r2SCAN+rVV10 run on Ti₂Te₃ in R3̄c, No. 167 finished: energy above the ground-state hull = 32 meV per atom, cohesive energy Ec = 4.31 eV atom⁻¹, total density of states (TDOS) at EF = 0.41 per eV per atom, bare Sommerfeld coefficient = 4.90 mJ/(mol K²), crystallographic density Dx = 6.16 g/cm³, formation energy with SOC = -0.831 eV atom⁻¹
harmonic phonons in HSE06 (as a correction to r2SCAN's) run on magnesium metastannate (MgSnO3) in R3c, No. 161, element: O finished: ω_upper/ω_lower of the lowest phonon gap (HSE06, 1 if none) = 1.16, HSE06 zero-point energy = 72.0 meV per atom, lattice vibrational entropy at 298 K from HSE06 harmonic phonons = 80.0 J/(mol K), HSE06 harmonic constant-volume heat capacity CV at 298 K = 92.5 J/(mol K), average vibrational frequency of oxygen atoms with the HSE06 hybrid functional = 464 1/cm, HSE06 mean force constant of O = 225 N/m
r²SCAN run on Rh7Ir4Pt in P-1 finished: energy above the ground-state hull = 8 meV per atom, cohesive energy Ec = 6.05 eV atom⁻¹, total density of states (TDOS) at EF = 1.08 per eV per atom, bare Sommerfeld coefficient = 30.6 mJ/(mol K²), crystallographic density Dx = 16.66 g/cm³, formation energy with SOC = -0.037 eV atom⁻¹
PBEsol, harmonic, at constant volume run on CeCoAl₄Si₂ in P4/mmm, No. 123 finished: vibrational heat capacity at 298 K from PBEsol harmonic phonon calculations = 174.4 J/(mol K)
r2SCAN, harmonic, at constant volume run on W₂CuAl₅ in P4̄m2, No. 115, element: W finished: constant-volume heat capacity at 298 K (r2SCAN, harmonic approximation) = 173.6 J/(mol K)
GGA-PBEsol run on tetragonal zirconium oxysulfide (ZrOS) in P4/nmm, No. 129 finished: S(298.15 K) = 58.65 J/(mol K)
PBEsol+DMFT run on Ba2PdNiSb2 in P-6m2 finished: linear specific heat coefficient γ = 37.212 mJ/(mol K²)
r²SCAN run on PtPb finished: relative formation volume = -3.88 %, formation enthalpy = -59.0 kJ/mol, energy above competing phases = -30 kJ/mol, elastic modulus (E) = 92.3 GPa, incompressibility = 107 GPa, modulus of rigidity = 34 GPa
PBEsol+DMFT run on V₃Co in Pm3̄n, No. 223 finished: linear specific heat coefficient γ = 8.424 mJ/(mol K²)
r²SCAN run on Co₂NiZnC in P4/mmm, No. 123 finished: energy above the ground-state hull = 136 meV per atom, cohesive energy Ec = 4.60 eV atom⁻¹, total density of states (TDOS) at EF = 0.16 per eV per atom, bare Sommerfeld coefficient = 1.90 mJ/(mol K²), crystallographic density Dx = 8.05 g/cm³
r²SCAN run on Pt3Sn2Ge2 in C2/m finished: energy above the ground-state hull = 63 meV per atom, cohesive energy Ec = 4.90 eV atom⁻¹, total density of states (TDOS) at EF = 0.33 per eV per atom, bare Sommerfeld coefficient = 5.53 mJ/(mol K²), crystallographic density Dx = 11.5 g/cm³, formation energy with SOC = -0.405 eV atom⁻¹
r²SCAN run on La₂FeCuN in P4/mmm, No. 123 finished: energy above the ground-state hull = 99 meV per atom, cohesive energy Ec = 4.83 eV atom⁻¹, total density of states (TDOS) at EF = 0.68 per eV per atom, bare Sommerfeld coefficient = 8.05 mJ/(mol K²), crystallographic density Dx = 6.77 g/cm³
r²SCAN run on τ-boride Ni₂₀Al₃B₆ finished: CV at 50 K = 72 J/(mol K), CV at 100 K = 273 J/(mol K), CV at 200 K = 508 J/(mol K), CV at 298 K = 606 J/(mol K), CV at 600 K = 690 J/(mol K), CV at 1000 K = 710 J/(mol K)
r²SCAN run on RuRh₆Pt₅ in Immm, No. 71 finished: energy above the ground-state hull = 7 meV per atom, cohesive energy Ec = 5.64 eV atom⁻¹, total density of states (TDOS) at EF = 1.41 per eV per atom, bare Sommerfeld coefficient = 40.0 mJ/(mol K²), crystallographic density Dx = 16.35 g/cm³, formation energy with SOC = -0.033 eV atom⁻¹
r²SCAN run on VAl in Cmmm finished: cohesive energy Ec = 4.44 eV atom⁻¹, total density of states (TDOS) at EF = 0.37 per eV per atom, bare Sommerfeld coefficient = 1.74 mJ/(mol K²), crystallographic density Dx = 4.45 g/cm³
PBEsol+DMFT run on CoTi₂S₄ in C2/m, No. 12 finished: linear specific heat coefficient γ = 25.557 mJ/(mol K²)
r2SCAN+U run on gamma-lithium iron(III) oxide (LiFeO2) finished: 50 K vibrational entropy = 2.0 J/(mol K), 100 K vibrational entropy = 11.2 J/(mol K), 200 K vibrational entropy = 39.6 J/(mol K), 298 K vibrational entropy = 66.8 J/(mol K), 600 K vibrational entropy = 127.2 J/(mol K), 1000 K vibrational entropy = 176.0 J/(mol K); vs observed: LiFeO2 (cubic, Fm-3m): standard entropy 75.3 J/(mol K) (298 K)
r²SCAN run on Ba₃Rh₂ZrO₉ in P6₃/mmc, No. 194 finished: 50 K vibrational entropy = 30 J/(mol K), 100 K vibrational entropy = 102 J/(mol K), 200 K vibrational entropy = 242 J/(mol K), 298 K vibrational entropy = 354 J/(mol K), 600 K vibrational entropy = 586 J/(mol K), 1000 K vibrational entropy = 771 J/(mol K)
r²SCAN run on V₆CoGe in Pm3̄, No. 200 finished: energy above the ground-state hull = 39 meV per atom, cohesive energy Ec = 4.81 eV atom⁻¹, total density of states (TDOS) at EF = 1.25 per eV per atom, bare Sommerfeld coefficient = 23.52 mJ/(mol K²), crystallographic density Dx = 7.07 g/cm³
r²SCAN run on Mg6Rh in Cmcm finished: energy above the ground-state hull = 38 meV per atom, cohesive energy Ec = 2.44 eV atom⁻¹, total density of states (TDOS) at EF = 0.43 per eV per atom, bare Sommerfeld coefficient = 7.07 mJ/(mol K²), crystallographic density Dx = 2.91 g/cm³
GGA-PBEsol run on Cs₂KAlCl₆ in Fm3̄m, No. 225 finished: lowest zone-center optical phonon frequency (negative if imaginary) = 15.05 1/cm, directionally averaged linear coefficient of thermal expansion (CTE) at 300 K = 40.71 ×10⁻⁶ K⁻¹, thermodynamic Grüneisen parameter γth at 300 K = 1.919, constant-pressure heat capacity (Cp) at 300 K = 253.0 J/(mol K), S(298.15 K) = 437.0 J/(mol K)
r²SCAN run on RhRu₂O₆ in P321, No. 150 finished: energy above the ground-state hull = 61 meV per atom, cohesive energy Ec = 4.97 eV atom⁻¹, total density of states (TDOS) at EF = 0.30 per eV per atom, bare Sommerfeld coefficient = 6.30 mJ/(mol K²), crystallographic density Dx = 7.18 g/cm³
PBEsol+DMFT run on Fe₂Ir₅ in Immm, No. 71 (remark: not the ground state) finished: linear specific heat coefficient γ = 34.902 mJ/(mol K²)
r²SCAN run on Mg₅Pd₆Cu in Immm, No. 71 finished: energy above the ground-state hull = 6 meV per atom, cohesive energy Ec = 3.72 eV atom⁻¹, total density of states (TDOS) at EF = 0.33 per eV per atom, bare Sommerfeld coefficient = 9.4 mJ/(mol K²), crystallographic density Dx = 7.52 g/cm³